Within r2SCAN+SOC, Hf2N2O (space group C2/m, No. 12) is found to have a spin-splitting energy ΔE (VB) of 0.00 meV, a coefficient α of the SOC-induced valence-band spin splitting of 0.00 eV Å, a SOC-induced conduction-band spin splitting of 0.00 meV and a spin-splitting parameter α of the conduction band of 0.00 eV Å.

C11H12N4 (space group P-1, No. 2) was studied in r2SCAN+SOC, where its spin-splitting energy ΔE (VB) equals 0.00 meV, its coefficient α of the SOC-induced valence-band spin splitting equals 0.00 eV Å, its SOC-induced conduction-band spin splitting equals 0.00 meV and its spin-splitting parameter α of the conduction band equals 0.00 eV Å.

Within r2SCAN+SOC, LiAuC2 (space group P-6m2) is found to have a spin-splitting energy ΔE (VB) of 0.00 meV and a SOC-induced conduction-band spin splitting of 0.00 meV.

MgO6Ra2U (space group Fm-3m, No. 225) was studied in r2SCAN+SOC, where its spin-splitting energy ΔE (VB) equals 0.00 meV, its coefficient α of the SOC-induced valence-band spin splitting equals 0.00 eV Å, its SOC-induced conduction-band spin splitting equals 0.00 meV and its spin-splitting parameter α of the conduction band equals 0.00 eV Å.

PbS3Zr (space group Pnma, No. 62) was studied in r2SCAN+SOC, where its spin-splitting energy ΔE (VB) equals 0.00 meV, its coefficient α of the SOC-induced valence-band spin splitting equals 0.00 eV Å, its SOC-induced conduction-band spin splitting equals 0.00 meV and its spin-splitting parameter α of the conduction band equals 0.00 eV Å.

Within r2SCAN+SOC, Ag3O4Ta (space group C2/c, No. 15) is found to have a spin-splitting energy ΔE (VB) of 0.00 meV, a coefficient α of the SOC-induced valence-band spin splitting of 0.00 eV Å, a SOC-induced conduction-band spin splitting of 0.00 meV and a spin-splitting parameter α of the conduction band of 0.00 eV Å.

Within r2SCAN+SOC, C16H13BrOS (space group Cc, No. 9) is found to have a spin-splitting energy ΔE (VB) of 0.00 meV and a SOC-induced conduction-band spin splitting of 0.00 meV.

Within r2SCAN+SOC, bismuth vanadate (space group Pbcn, No. 60) is found to have a spin-splitting energy ΔE (VB) of 0.00 meV, a coefficient α of the SOC-induced valence-band spin splitting of 0.00 eV Å, a SOC-induced conduction-band spin splitting of 0.00 meV and a spin-splitting parameter α of the conduction band of 0.00 eV Å.

sodium tetratungstate (space group C2/m, No. 12) was studied in r2SCAN+SOC, where its spin-splitting energy ΔE (VB) equals 0.00 meV, its coefficient α of the SOC-induced valence-band spin splitting equals 0.00 eV Å, its SOC-induced conduction-band spin splitting equals 0.00 meV and its spin-splitting parameter α of the conduction band equals 0.00 eV Å.

La2NIBr2 (space group C2/m) was studied in r2SCAN+SOC, where its spin-splitting energy ΔE (VB) equals 0.00 meV, its coefficient α of the SOC-induced valence-band spin splitting equals 0.00 eV Å, its SOC-induced conduction-band spin splitting equals 0.00 meV and its spin-splitting parameter α of the conduction band equals 0.00 eV Å.

Within r2SCAN+SOC, B5K3O10Zn (space group P21/c, No. 14) is found to have a spin-splitting energy ΔE (VB) of 0.00 meV, a coefficient α of the SOC-induced valence-band spin splitting of 0.00 eV Å, a SOC-induced conduction-band spin splitting of 0.00 meV and a spin-splitting parameter α of the conduction band of 0.00 eV Å.

Within r2SCAN+SOC, C30H28N4 (space group P-1, No. 2) is found to have a spin-splitting energy ΔE (VB) of 0.00 meV, a coefficient α of the SOC-induced valence-band spin splitting of 0.00 eV Å, a SOC-induced conduction-band spin splitting of 0.00 meV and a spin-splitting parameter α of the conduction band of 0.00 eV Å.

O6PtRhSb (space group P-31c, No. 163) was studied in r2SCAN+SOC, where its spin-splitting energy ΔE (VB) equals 0.00 meV, its coefficient α of the SOC-induced valence-band spin splitting equals 0.00 eV Å, its SOC-induced conduction-band spin splitting equals 0.00 meV and its spin-splitting parameter α of the conduction band equals 0.00 eV Å.

Within r2SCAN+SOC, AsGeP (space group C2, No. 5) is found to have a spin-splitting energy ΔE (VB) of 14 meV and a SOC-induced conduction-band spin splitting of 24 meV.

Within r2SCAN+SOC, RbCdRhF6 (space group Imma) is found to have a spin-splitting energy ΔE (VB) of 0.00 meV, a coefficient α of the SOC-induced valence-band spin splitting of 0.00 eV Å, a SOC-induced conduction-band spin splitting of 0.00 meV and a spin-splitting parameter α of the conduction band of 0.00 eV Å.

O2PbRb2 (space group P-1, No. 2) was studied in r2SCAN+SOC, where its spin-splitting energy ΔE (VB) equals 0.00 meV, its coefficient α of the SOC-induced valence-band spin splitting equals 0.00 eV Å, its SOC-induced conduction-band spin splitting equals 0.00 meV and its spin-splitting parameter α of the conduction band equals 0.00 eV Å.

O6ScY3 (space group Ia-3, No. 206) was studied in r2SCAN+SOC, where its spin-splitting energy ΔE (VB) equals 0.00 meV, its coefficient α of the SOC-induced valence-band spin splitting equals 0.00 eV Å, its SOC-induced conduction-band spin splitting equals 0.00 meV and its spin-splitting parameter α of the conduction band equals 0.00 eV Å.

Within r2SCAN+SOC, tetradymite (Bi14S8Te13) is found to have a spin-splitting energy ΔE (VB) of 0.00 meV, a coefficient α of the SOC-induced valence-band spin splitting of 0.00 eV Å, a SOC-induced conduction-band spin splitting of 0.00 meV and a spin-splitting parameter α of the conduction band of 0.00 eV Å.

Within r2SCAN+SOC, Br6CePt (space group C2/m, No. 12) is found to have a spin-splitting energy ΔE (VB) of 0.00 meV, a coefficient α of the SOC-induced valence-band spin splitting of 0.00 eV Å, a SOC-induced conduction-band spin splitting of 0.00 meV and a spin-splitting parameter α of the conduction band of 0.00 eV Å.

Within r2SCAN+SOC, Hg3ZrS2Cl6 (space group P21/c) is found to have a spin-splitting energy ΔE (VB) of 0.00 meV, a coefficient α of the SOC-induced valence-band spin splitting of 0.00 eV Å, a SOC-induced conduction-band spin splitting of 0.00 meV and a spin-splitting parameter α of the conduction band of 0.00 eV Å.

NO2PaSr (space group I4/mcm, No. 140) was studied in r2SCAN+SOC, where its spin-splitting energy ΔE (VB) equals 0.00 meV, its coefficient α of the SOC-induced valence-band spin splitting equals 0.00 eV Å, its SOC-induced conduction-band spin splitting equals 0.00 meV and its spin-splitting parameter α of the conduction band equals 0.00 eV Å.

C4H5N3 (space group Cmc21, No. 36) was studied in r2SCAN+SOC, where its spin-splitting energy ΔE (VB) equals 1 meV and its SOC-induced conduction-band spin splitting equals 0.00 meV.

C32H16GeI2N8 (space group P-1, No. 2) was studied in r2SCAN+SOC, where its spin-splitting energy ΔE (VB) equals 0.00 meV, its coefficient α of the SOC-induced valence-band spin splitting equals 0.00 eV Å, its SOC-induced conduction-band spin splitting equals 0.00 meV and its spin-splitting parameter α of the conduction band equals 0.00 eV Å.

Within r2SCAN+SOC, CuHfSe3Tl (space group Cmcm, No. 63) is found to have a spin-splitting energy ΔE (VB) of 0.00 meV, a coefficient α of the SOC-induced valence-band spin splitting of 0.00 eV Å, a SOC-induced conduction-band spin splitting of 0.00 meV and a spin-splitting parameter α of the conduction band of 0.00 eV Å.